With r2SCAN, we obtain for SrSc2Mg9 [R-3m] a g(EF) of 0.74 per eV per atom.
With r2SCAN, we obtain for TaVRh2 [P4/mmm] a N(EF) with SOC of 0.68 per eV per atom and a spin-orbit-corrected cohesive energy E_coh of 6.16 eV per atom.
With r2SCAN with HSE06 band edges, we obtain for Si incorporated on the vanadium sublattice in brannerite-type magnesium metavanadate a number of unpaired electrons per defect of charge +2 of 1, a number of unpaired electrons per defect of charge +1 of 0.00, a number of unpaired electrons per defect of charge 0 of 1 and a number of unpaired electrons per defect of charge -1 of 0.00.
With r2SCAN, we obtain for TiNi12Ge3 [P4/mmm] an imaginary dielectric function ε2 (interband only) at 3 eV of 13 and an imaginary dielectric function ε2 (interband only) at 5 eV of 8.8.
Calculations on the (110) surface of BaNb2O6 [C2221] (ending in 2 O over Ba) with r2SCAN yield an occupied surface-state energy relative to the VBM of 0.25 eV and a directionally averaged tensile surface stress of -1.1 N/m.
Calculations on Sr5Al2As6 [Pbam] with r2SCAN+rVV10 yield a C44 of 33.4 GPa, a C55 of 33.6 GPa and a C66 of 33.1 GPa.
With r2SCAN, we obtain for K5Nb(CN)8 [I-4] a hole effective mass in the ab plane of 4.3 m_0 and a hole effective mass along the c axis of 30 m_0.
With r2SCAN, we obtain for NbV2O6 [P42/mnm] a magnetic moment of 0.33 μ_B/atom.
Calculations on magnesium thiogallate [R-3m] with r2SCAN+rVV10 shifted to the HSE06 gap yield a refractive index for 589 nm light polarised normal to the c axis of 2.38 and a refractive index along the c axis at 589 nm of 2.48.
Calculations on Ti2CSi [Imm2] with HSE06 yield a V/N of 12.1 Å³ per atom.
Calculations on ordered Ta0.5Nb0.5GeSi [Amm2] with AM05 (remark: doubtful: it includes the strain energy of another functional's geometry) yield a formation energy of -0.43 eV per atom.
With HSE06, we obtain for C8H6CdCl2N4 [Cmcm] a calculated lowest direct bandgap of 3.24 eV and a calculated band gap with SOC of 3.21 eV.